Computed values

r²SCAN gives 2H-AgGaO2 [P63/mmc, no. 194] a unit cell volume (Z = 2) of 95.76 Å³.
r2SCAN+U gives LiAg3Mn2O6 [C2/m, no. 12] a unit cell volume of 273.1 Å³, a number of formula units Z of 2 and a volume per atom of 11.38 Å³.
GGA-PBEsol gives ScMnFe3Co [R3m, no. 160] a unit cell volume (hexagonal axes) of 226.3 Å³ and a number of atoms in the cell of 18.
r²SCAN gives YGa(BO3)2 [R-3, no. 148] a unit cell volume (hexagonal axes) of 303.6 Å³, a number of formula units Z of 3 and a volume per atom of 10.12 Å³.
GFN1-xTB (tight binding) gives hexagonal GaP a unit cell volume (Z = 2) of 90.15 Å³ and a volume per atom of 22.54 Å³.
r²SCAN predicts that Rb2ZrSi3O9 [P63/m] has a unit cell volume of 443.7 Å³ and a number of formula units Z of 2.
OFR2 predicts that inverse perovskite Sc3AlN has a unit cell volume of 84.36 Å³ and a number of formula units Z of 1.
r²SCAN gives TlNO2 [P3121, no. 152] a unit cell volume of 196.9 Å³ and a number of formula units Z of 3.
r2SCAN+rVV10 predicts that Ruddlesden-Popper Ba2SnO4 has a unit cell volume (Z = 2) of 227.5 Å³.
r²SCAN gives SrZr2VN5 [Cmc21] a unit cell volume (36 atoms) of 449.6 Å³.
GGA-PBE predicts that KLi2Sb [Pmmn] has a unit cell volume (8 atoms) of 223.9 Å³.
GGA-PBE predicts that CuAlTe2 [P3m1, no. 156] has a unit cell volume (Z = 1) of 114.3 Å³ and a volume per atom of 28.58 Å³.
rMS-RPBEl gives MgSiPSb [Cc, no. 9] a unit cell volume (16 atoms) of 409.1 Å³.
r²SCAN gives Al9Si2O16(BO3) [Cm, no. 8] a unit cell volume of 654.1 Å³, a number of formula units Z of 2 and a volume per atom of 10.55 Å³.
PET-MAD-S 1.6 (machine-learned potential) gives Zn2SeTe [R-3m] a unit cell volume (hexagonal axes) of 252.7 Å³ and a number of formula units Z of 3.
r2SCAN+SOC predicts that AuZnGa2 [Cmcm, no. 63] has a unit cell volume (16 atoms) of 276.5 Å³.